HSE06 run on Hf4RuRh3 in Amm2 (remark: doubtful: it includes the strain energy of another functional's geometry) finished: ΔE_f = -1.05 eV per atom